crystal, symmetry, theory, remark, result
CaCu2O3, Pmmn, HISS, -, unit-cell volume (12 atoms) 145.9 Å³; volume per atom 12.16 Å³
Co4Ga5Pt, R-3m, r2SCAN, -, volume of the unit cell (hexagonal axes) 373.5 Å³; number of atoms in the cell 30
YSc2AlN4, Pmm2, r2SCAN, -, volume of the conventional unit cell (Z = 1) 93.16 Å³; volume per atom 11.65 Å³
ordered Hf0.5Zr0.5TiP, I4mm, r2SCAN, -, conventional cell volume 195.0 Å³; number of atoms in the cell 12
SrMgAl2, R3m, r2SCAN, -, "volume of the unit cell (hexagonal axes, Z = 3) 329.2 Å³"
CoFe2Si, I-4m2, HSE06, doubtful: this method may have relaxed the cell to another structure than the given one, unit cell volume (8 atoms) 91.99 Å³; volume per atom 11.50 Å³
LaLi4Ag2, I4/mmm, r2SCAN, -, volume of the unit cell 270.9 Å³; number of atoms in the cell 14; volume per atom 19.35 Å³
Cu3Mg4Zn, P4/mmm, PET-MAD-S 1.6 (machine-learned potential), -, cell volume V 125.3 Å³; number of formula units Z 1